Computed values

| Crystal | Space group | Case | Theory | Remark | Result |
|---|---|---|---|---|---|
| orthorhombic NaYSiO4 | Pnma | at a temperature of 600 K | r²SCAN | - | median free path ℓ of the phonons that carry heat 12 nm; median group velocity vg of the heat carriers 3.4 km s⁻¹; median heat-carrier lifetime 3.4 ps |
| tetragonal Pd2PtZn | P4/mmm | - | r²SCAN | - | maximum ρλ over the transport axes 13.7 ×10⁻¹⁶ Ω m² |
| monoclinic Pd2Ag5Au4 | P2/m | - | r²SCAN | - | enthalpy of formation -0.05 eV atom⁻¹ |
| monoclinic Ba2Cd2As3 | C2/m | negative charge carriers (e⁻) | HSE06 + spin-orbit coupling | - | (PF/τ)_max (300 K) 6.1 ×10¹⁰ W/(m K² s); (PF/τ)_max (600 K) 12 ×10¹⁰ W/(m K² s); (PF/τ)_max (900 K) 17 ×10¹⁰ W/(m K² s) |
| triclinic PbSnTe2 | P-1 | C2/m ordering | r2SCAN+rVV10 | doubtful: it includes the strain energy of another functional's geometry | energy relative to the Amm2 ordering 1.930 meV/atom |
| orthorhombic MgPtSi | Pnma | - | r²SCAN | - | αa (300 K) 21.0 ppm/K; axial thermal expansivity (1/b)(db/dT) at 300 K 23.0 ppm/K; lattice thermal expansion coefficient (1/c)(dc/dT) at 300 K -2.5 ppm/K |
| tetragonal Fr2BaCl4 | I4/mmm | - | r²SCAN | - | lowest zone-centre optic mode frequency (negative when imaginary) -32.04 cm⁻¹ |
| orthorhombic V3SnC | Cmcm | - | r²SCAN | - | number of 2p electrons per carbon atom in filled states 3.4; C 2p-band center vs. EF (occupied states) -4.43 eV |